First-principles data

Cu5As (space group Cmmm) by r2SCAN+rVV10 -> cell volume (Z = 2) 145.4 Å³
fluorite-type stannic oxide by SevenNet-l3i5 (machine-learned potential) -> cell volume 136.0 Å³, number of atoms in the cell 12
strontium iron molybdate (space group No. 123) by PET-OMat-S (machine-learned potential) -> cell volume 128.0 Å³, number of atoms in the cell 10
ZnCd3Se4 (space group P-43m) by PET-OMAD-S+D3(BJ) (machine-learned potential) -> cell volume 206.0 Å³, number of formula units Z 1
SnTiFeO₆ (space group No. 8) by r2SCAN+U+rVV10 -> cell volume 890.6 Å³, number of atoms in the cell 72
Zn₈S₂Se₃Te₃ (space group No. 25) by SevenNet-0 (machine-learned potential) -> cell volume 351.8 Å³, number of atoms in the cell 16
GaAlIn₂Sb₃As (space group No. 8) by r2SCAN+D3(BJ)-ATM -> cell volume 479.4 Å³, number of formula units Z 2, volume per atom 29.96 Å³
Y₅N₄ (space group No. 166) by r²SCAN -> cell volume (hexagonal axes, 27 atoms) 452.5 Å³, volume per atom 16.76 Å³
ScYO3 (space group R-3) by LDA -> cell volume (hexagonal axes) 374.1 Å³, number of atoms in the cell 30
RbKCs₂TeSe₅ (space group No. 8) by r²SCAN -> cell volume (20 atoms) 734.3 Å³, volume per atom 36.72 Å³
SnZr₂S₆ (space group No. 194) by r2SCAN+rVV10 -> cell volume (Z = 2) 422.6 Å³
Ra₂SbTe₂F₃ (space group No. 39) by r2SCAN+rVV10 -> cell volume (Z = 4) 907.8 Å³
Ga4SnSb2Te (space group I-42m) by HSE06+D3 -> cell volume 450.2 Å³, number of atoms in the cell 16, volume per atom 28.14 Å³
Sc₄Te₇Se (space group No. 8) by PBEsol -> cell volume 603.7 Å³, number of formula units Z 2, volume per atom 25.15 Å³
Na₂CsSb (space group No. 166) by PET-MAD-S 1.6 (machine-learned potential) -> cell volume (hexagonal axes) 447.5 Å³, number of atoms in the cell 12
Cu₄MgCa₂ (space group No. 140) by PET-OMAD-S (machine-learned potential) -> cell volume 559.7 Å³, number of formula units Z 4, volume per atom 19.99 Å³
Ru7GaSi5P (space group P212121) by r²SCAN -> cell volume 739.8 Å³, number of atoms in the cell 56
Mg2CoMoO6 (space group R3) by r2SCAN+U -> cell volume (hexagonal axes, 30 atoms) 314.7 Å³
CdCu₂GeS₃Se (space group No. 8) by HSE06 -> cell volume (Z = 2) 334.1 Å³, volume per atom 20.88 Å³
AlGaCuAu (space group No. 67) by PET-OMat-S (machine-learned potential) -> cell volume (16 atoms) 259.4 Å³
Nb₂HfYGe₂ (space group No. 99) by r²SCAN -> cell volume (6 atoms) 118.0 Å³
HgRh₂Te (space group No. 187) by r2SCAN+rVV10 -> cell volume (Z = 1) 76.72 Å³
Co2AgCuAl6 (space group P3m1) by PBEsol -> cell volume 146.4 Å³, number of atoms in the cell 10
FeW₁₃Ti₂ (space group No. 166) by r²SCAN -> cell volume (hexagonal axes, 48 atoms) 749.8 Å³
Tc2O3F2 (space group P-1) by r²SCAN -> cell volume 163.2 Å³, number of formula units Z 2
GaCu₂AgS₄ (space group No. 31) by PET-MAD-S 1.6 (machine-learned potential) -> cell volume 309.3 Å³, number of formula units Z 2, volume per atom 19.33 Å³
ZnCd (space group No. 227) by LDA -> cell volume 274.2 Å³, number of atoms in the cell 16
PtNiGe2 (space group P21/m) by MACE-MPA-0 (machine-learned potential) -> cell volume (Z = 2) 123.3 Å³
TaGeSi (space group No. 22) by TM -> cell volume (24 atoms) 361.6 Å³, volume per atom 15.07 Å³
hcp rhenium (space group No. 194) by r²SCAN -> cell volume (2 atoms) 29.41 Å³, volume per atom 14.70 Å³
AuAgRb₂H₆ (space group No. 139) by WC -> cell volume (20 atoms) 303.3 Å³, volume per atom 15.17 Å³
Ga₃InAs₄ (space group No. 115) by PET-MAD-S 1.6 (machine-learned potential) -> cell volume (8 atoms) 193.5 Å³